{"formula": "KCuZrTe3", "sg": "Pnma", "xc": "DFT-r2SCAN", "net magnetic moment μ [Bohr magnetons per atom]": 0.00}
{"formula": "orthorhombic Sr₂Ga₃Ge", "sg": "#25", "xc": "DFT-r2SCAN", "enthalpy of formation [eV/atom]": -0.64}
{"formula": "triclinic MnAu₈Al₂", "sg": "#2", "xc": "DFT-r2SCAN", "bulk modulus B0 [GPa]": 128}
{"formula": "monoclinic Sr₅PtAu", "sg": "#11", "xc": "DFT-r2SCAN", "enthalpy of formation [eV/atom]": -0.53}
{"formula": "V4W3Mn", "sg": "P4/mmm", "case": "neutral V-on-Mn antisite, 32-atom cell, from the pure elements", "xc": "PET-OMat-S (machine-learned potential)", "E_f [eV]": 0.27}
{"formula": "orthorhombic Pd₃InSn₂", "sg": "#63", "xc": "DFT-r2SCAN", "C_abs/V of a small sphere in water (400–700 nm) [μm²/μm³]": 19, "C_abs/V of a small sphere in water (700–1350 nm) [μm²/μm³]": 5.9}
{"formula": "trigonal ordered LiBr₀.₈Cl₀.₂", "sg": "#156", "xc": "r2SCAN + spin-orbit coupling", "VB spin splitting [meV]": 0.00, "conduction-band spin splitting [meV]": 0.00}
{"formula": "rhombohedral Na₃Rh(NO₂)₆", "sg": "#166", "xc": "r2SCAN + spin-orbit coupling", "SOC-corrected r2SCAN band gap [eV]": 2.99}
{"formula": "ZnV1.5Fe0.5O4", "sg": "I41/a", "case": "random alloy", "xc": "r2SCAN+U", "average volume per atom [A^3/atom]": 10.7}
{"formula": "rhombohedral V₂Mn₃CoGa₂", "sg": "#160", "xc": "DFT-r2SCAN", "enthalpy of formation [eV/atom]": -0.24}
{"formula": "tetragonal In₆AlP₇", "sg": "#119", "xc": "DFT-r2SCAN", "lowest zone-centre optic mode frequency (negative when imaginary) [cm-1]": 45.30, "orientation-averaged phonon thermal conductivity at room temperature [W/m·K]": 32.75, "in-plane (⊥ c) lattice thermal conductivity at room temperature [W/m·K]": 38.33, "mean κ_lat of the monoisotopic crystal at room temperature [W/m·K]": 32.90}
{"formula": "orthorhombic RbHS", "sg": "#63", "case": "6 GPa", "xc": "r2SCAN+D3(BJ)-ATM", "computed band gap Eg [eV]": 3.16}